With r²SCAN, we obtain for Eu5Pt2 (C2/c) a Drude plasma frequency of 1.63 eV, a r.m.s. Fermi speed of 2.00 ×10⁵ m/s, a ρ·λ of 43.5 ×10⁻¹⁶ Ω m², a smallest intraband plasma frequency of 1.49 eV, a maximum plasma frequency of 1.74 eV and a ρ_0λ along the best axis of 39.6 ×10⁻¹⁶ Ω m².
With r²SCAN, we obtain for In4Pd2LaNa (Amm2) a Drude plasma frequency of 3.63 eV, a r.m.s. Fermi speed of 5.69 ×10⁵ m/s, a ρ·λ of 22.6 ×10⁻¹⁶ Ω m², a smallest intraband plasma frequency of 3.43 eV, a maximum plasma frequency of 3.86 eV and a ρ_0λ along the best axis of 19.3 ×10⁻¹⁶ Ω m².
With r²SCAN, we obtain for Nb7Pt (R-3m) a Drude plasma frequency of 5.15 eV, a r.m.s. Fermi speed of 5.65 ×10⁵ m/s, a ρ·λ of 11.2 ×10⁻¹⁶ Ω m², a smallest intraband plasma frequency of 5.03 eV, a maximum plasma frequency of 5.21 eV and a ρ_0λ along the best axis of 11.1 ×10⁻¹⁶ Ω m².
With r²SCAN, we obtain for ordered Zr0.5Ti0.5Co (Cmcm) a Drude plasma frequency of 4.19 eV, a r.m.s. Fermi speed of 4.31 ×10⁵ m/s, a ρ·λ of 12.8 ×10⁻¹⁶ Ω m², a smallest intraband plasma frequency of 4.00 eV, a maximum plasma frequency of 4.30 eV and a ρ_0λ along the best axis of 12.2 ×10⁻¹⁶ Ω m².